| compound | symmetry | system | theory | remark | result | measured |
|---|---|---|---|---|---|---|
| largely disordered Al3Ni on amorphous Al2O3 with 7 O/nm² between them | - | - | r2SCAN with HSE06 band edges | a learned potential made the glass; doubtful | hole barrier 4.669 eV | - |
| hexagonal Ni₃InSn₂ | No. 191 | biaxially strained by -1.5% in the (0001) plane | SG4 | - | density of states within about 0.2 eV of the Fermi level 0.379 states/eV per atom; energy relative to the unstrained cell 6.834 meV/atom; mean in-plane stress, positive in tension -4.378 GPa | - |
| tetragonal Y₂Ir₃CuSi₄ | No. 115 | - | r²SCAN | - | plasma frequency 4.38 eV; rms Fermi velocity 5.28 ×10⁵ m/s; resistivity times mean free path 14.4 ×10⁻¹⁶ Ω m²; lowest plasma frequency 2.59 eV; highest plasma frequency 5.04 eV; resistivity times mean free path along best axis 10.9 ×10⁻¹⁶ Ω m² | - |
| monoclinic Hf₄Pd₃Pt | No. 6 | - | r²SCAN | - | mean Bader basin volume (Hf) 14.1 Å³; mean Bader basin volume (Pd) 22.3 Å³; mean Bader basin volume (Pt) 25.1 Å³ | - |
| monoclinic Mg₂Zn₄Se₅Te | No. 8 | biaxially strained by +1% in the (100) plane | r²SCAN | - | volume 25.2 Å³/atom | - |
| monoclinic C₉H₁₂BNO₄ | No. 4 | - | r2SCAN+rVV10 | - | electrons per atom (filled shells, C 2p) 2.8; band centre from the valence band top (filled shells, C 2p) -4.31 eV; electrons per atom (filled shells, H 1s) 0.6; band centre from the valence band top (filled shells, H 1s) -5.76 eV; electrons per atom (filled shells, B 2p) 1.3; band centre from the valence band top (filled shells, B 2p) -4.77 eV | - |
| chalcopyrite ZnSiAs₂ | No. 122 | biaxially strained by -2.4% in the (110) plane | evGW0@r2SCAN | - | computed band gap 1.46 eV | unstrained ZnSiAs2 (I-42d): band gap = 1.74 eV |
| rhombohedral SiI₃ | No. 148 | - | r2SCAN+rVV10 | - | formation energy -0.39 eV/atom | - |
| tetragonal Ba₂ZrSe₄ | No. 139 | - | r2SCAN+rVV10 and r2SCAN | - | electron Frohlich coupling 1.58; electron polaron binding 36 meV; electron polaron mass 0.40 m_e; hole Frohlich coupling 2.72; hole polaron binding 63 meV; hole polaron mass 1.7 m_e | - |
| monoclinic MgInTiCl₆ | No. 9 | - | r2SCAN+U+rVV10 | - | energy above hull 19 meV/atom; density 2.73 g/cm³ | - |
| thortveitite-type Sc₂Ge₂O₇ | - | vanadium at the Ge position, 1 in every 6 substituted | r2SCAN+rVV10 | doubtful: it includes the strain energy of another functional's geometry | substitution energy -2.06 eV | - |
| hcp Ti (10-11) | - | film 11.0 angstroms in thickness | HISS | - | work function 3.68 eV | Ti (P63/mmc): work function = 4.14 eV (mean of literature values, contact potential) |